Formula; Symmetry; Theory; Result
La2Fe2B2C; C2/m; r2SCAN; "shear modulus 45.3 GPa; Young's modulus 117 GPa; Poisson ratio 0.29; density 6.52 g/cm³; hydrostatic bulk modulus 92.5 GPa; universal anisotropy index 1.5"
YIr(CN)4; I4/m, #87; r²SCAN+rVV10; "shear modulus 18 GPa; Young's modulus 41 GPa"
ordered Cd0.5Zn0.5O; P3m1, #156; r2SCAN; "shear modulus 25 GPa; Young's modulus 70 GPa"
Sr3In2F12; P4/mbm; r2SCAN; "shear modulus 22.8 GPa; Young's modulus 62.0 GPa; Poisson ratio 0.36; density 5.27 g/cm³; hydrostatic bulk modulus 73.5 GPa; universal anisotropy index 2.0"
La4CoCu2; C2/m, #12; r2SCAN; "shear modulus 9.8 GPa; Young's modulus 27.3 GPa; Poisson ratio 0.39; density 6.44 g/cm³; hydrostatic bulk modulus 36.6 GPa; universal anisotropy index 4.4"
DyRh4B4; P4_2/nmc, #137; r2SCAN; "shear modulus 103 GPa; Young's modulus 270 GPa; Poisson ratio 0.32; density 9.84 g/cm³; hydrostatic bulk modulus 245 GPa; universal anisotropy index 0.43"
Ta11WSi24; C2, #5; PBEsol; "shear modulus 151 GPa; Young's modulus 363 GPa"
Co2Sn13; P-1; r2SCAN; "shear modulus 24 GPa; Young's modulus 62 GPa"
ZrCo4Ge2; P4_2/mnm, #136; PBEsol; "shear modulus 86 GPa; Young's modulus 226 GPa"
TaCoB2; Pnma, #62; r2SCAN; "shear modulus 194 GPa; Young's modulus 482 GPa; Poisson ratio 0.24; density 11.6 g/cm³; hydrostatic bulk modulus 314 GPa; universal anisotropy index 0.21"
ZrAgAuZn; F-43m, #216; r2SCAN; "shear modulus 30.0 GPa; Young's modulus 83.7 GPa; Poisson ratio 0.39; density 10.9 g/cm³; hydrostatic bulk modulus 132 GPa; universal anisotropy index 4.2"
TaIr4Al3; P4/mmm, #123; r2SCAN; "shear modulus 148 GPa; Young's modulus 375 GPa; Poisson ratio 0.26; density 15.3 g/cm³; hydrostatic bulk modulus 266 GPa; universal anisotropy index 0.06"
Si7C8P; F-43m, #216; r2SCAN; "shear modulus 177 GPa; Young's modulus 422 GPa"
Li3Cu2O4; C2/m, #12; r2SCAN; "shear modulus 41.6 GPa; Young's modulus 105 GPa; Poisson ratio 0.26; density 4.04 g/cm³; hydrostatic bulk modulus 44.3 GPa; universal anisotropy index 4.7"
Fe2GaO2(BO3); Pbam, #55; r²SCAN+U; "shear modulus 59.6 GPa; Young's modulus 161 GPa; Poisson ratio 0.35; density 5.10 g/cm³; hydrostatic bulk modulus 175 GPa; universal anisotropy index 1.7"
ZnGa3HfN5; R3m, #160; r²SCAN+rVV10; "shear modulus 111 GPa; Young's modulus 280 GPa"
Ba2MnZrO6; Fm-3m, #225; r²SCAN+U; "shear modulus 111 GPa; Young's modulus 274 GPa; Poisson ratio 0.23; density 6.50 g/cm³; hydrostatic bulk modulus 170 GPa; universal anisotropy index 0.00"
WMnIr2; P4/mmm, #123; r2SCAN; "shear modulus 160 GPa; Young's modulus 395 GPa"
Rb2TlGaSn4; Cc; r2SCAN; "shear modulus 23 GPa; Young's modulus 55 GPa"
TiNi2Ga5; I4/mmm, #139; r2SCAN; "shear modulus 71.4 GPa; Young's modulus 181 GPa; Poisson ratio 0.27; density 7.81 g/cm³; hydrostatic bulk modulus 132 GPa; universal anisotropy index 0.03"
Hf2TiFe3; P4/mmm, #123; r2SCAN; "shear modulus 88.8 GPa; Young's modulus 223 GPa; Poisson ratio 0.26; density 10.9 g/cm³; hydrostatic bulk modulus 151 GPa; universal anisotropy index 0.24"
Na4CdP2; Pmn2_1, #31; r²SCAN+rVV10; "shear modulus 17 GPa; Young's modulus 41 GPa"
Y2Co3; Cmce, #64; r2SCAN; "shear modulus 34.9 GPa; Young's modulus 92.8 GPa; Poisson ratio 0.33; density 6.52 g/cm³; hydrostatic bulk modulus 89.8 GPa; universal anisotropy index 0.84"
Ti4NiAl11; P4mm; r2SCAN; "shear modulus 89.5 GPa; Young's modulus 215 GPa; Poisson ratio 0.20; density 3.73 g/cm³; hydrostatic bulk modulus 119 GPa; universal anisotropy index 0.13"